[r2SCAN] Ti3Mo2Ni [P4/mmm, No. 123], neutral missing molybdenum atom, calculated in a cell of 24 atoms: largest shift of a host atom = 0.043 Å